Computed values

## InCuLa (space group P6_3/mmc)
AM05 results
unit cell volume (6 atoms): 138.6 Å³

## C14H11ErN2O11 (space group P-1)
r2SCAN+rVV10 results
conventional cell volume (78 atoms): 747.2 Å³

## Mn2NdSi2 (space group I4/mmm)
DFT (PBEsol) results
cell volume (10 atoms): 156.8 Å³

## Ta2MoN (space group Amm2)
r2SCAN meta-GGA results
unit cell volume: 221.9 Å³
number of formula units Z: 4
volume per atom: 13.87 Å³

## Sc3YO6 (space group R3)
r2SCAN meta-GGA results
conventional cell volume (hexagonal axes, Z = 3): 368.7 Å³
volume per atom: 12.29 Å³

## ScCoH6 (space group C2/c)
r2SCAN meta-GGA results
unit cell volume: 210.9 Å³
number of atoms in the cell: 32

## body-centered cubic ruthenium metal
RPBE results
unit cell volume: 28.87 Å³
number of atoms in the cell: 2

## Si36B2C33O (space group P31m)
r2SCAN meta-GGA results
conventional cell volume (Z = 1): 753.8 Å³
volume per atom: 10.47 Å³

## CoSi (cobalt monosilicide) (space group C2/m)
GFN1-xTB (tight binding) results
volume of the conventional unit cell: 197.8 Å³
number of formula units Z: 8
volume per atom: 12.36 Å³

## MnNi2Al4 (space group R-3m)
r2SCAN meta-GGA results
remark: doubtful
conventional cell volume (hexagonal axes): 283.8 Å³
number of atoms in the cell: 21

## AlNaTe2 (space group I-42d)
r2SCAN+rVV10 results
conventional cell volume: 527.2 Å³
number of atoms in the cell: 16
volume per atom: 32.95 Å³

## Co4PtNi3 (space group R3m)
EAM (force field) results
unit cell volume (hexagonal axes): 276.3 Å³
number of atoms in the cell: 24
volume per atom: 11.51 Å³

## Al3PAs2 (space group P3m1)
DFT (PBEsol) results
unit cell volume: 132.7 Å³
number of atoms in the cell: 6

## bcc elemental bismuth
CHGNet 0.3.0 (machine-learned potential) results
unit cell volume: 64.50 Å³
number of atoms in the cell: 2

## Ni2MoMgC (space group P4/mmm)
DFT-LDA results
cell volume V (5 atoms): 58.83 Å³

## GaIrLaN (space group P4/nmm)
PET-OMAD-S (machine-learned potential) results
unit cell volume (Z = 2): 137.8 Å³
volume per atom: 17.23 Å³

## Ga2Na2TeSe3 (space group C2)
r2SCAN meta-GGA results
volume of the unit cell: 449.0 Å³
number of formula units Z: 2

## PdNiGe2O8 (space group Imm2)
PET-MAD-S 1.6 (machine-learned potential) results
unit cell volume (24 atoms): 228.2 Å³

## C21H17NO (space group P2_1)
r2SCAN+rVV10 results
unit cell volume (Z = 2): 714.4 Å³

## Cd4MgSe5 (space group I-4m2)
r2SCAN meta-GGA results
unit cell volume: 566.8 Å³
number of formula units Z: 2

## InGaN2 (space group P-4m2)
DFT (PBEsol) results
volume of the unit cell: 53.26 Å³
number of atoms in the cell: 4
volume per atom: 13.32 Å³

## 2H-molybdenum(IV) sulfide
r2SCAN+rVV10 results
unit cell volume (6 atoms): 108.4 Å³

## InGeO3 (space group P-31m)
HSE06 hybrid DFT results
unit-cell volume: 146.0 Å³
number of formula units Z: 2

## Ni2CoMn (space group Pmmm)
DFT (PBEsol) results
volume of the unit cell: 42.60 Å³
number of formula units Z: 1
volume per atom: 10.65 Å³

## tetragonal perovskite barium titanium oxide
DFT (PBE) results
unit cell volume (Z = 1): 67.51 Å³

## Rh2AuAg (space group P2/m)
DFT (PBEsol) results
unit cell volume (4 atoms): 60.25 Å³

## alpha-elemental tin
DFT (PBEsol) results
unit-cell volume: 279.7 Å³
number of atoms in the cell: 8
volume per atom: 34.96 Å³

## In3NiCo2 (space group P4/mmm)
MACE-MPA-0 (machine-learned potential) results
unit-cell volume: 92.28 Å³
number of atoms in the cell: 6

## GaZnSc6 (space group P-6m2)
r2SCAN meta-GGA results
cell volume: 169.2 Å³
number of formula units Z: 1

## GaIn7P2As6 (space group Pmm2)
r2SCAN meta-GGA results
conventional cell volume: 432.8 Å³
number of formula units Z: 1

## AlIn3PAs3 (space group Cm)
vdW-DF results
volume of the conventional unit cell: 460.3 Å³
number of formula units Z: 2
volume per atom: 28.77 Å³

## AlSc2N3 (space group P-3m1)
SCAN results
cell volume (6 atoms): 62.07 Å³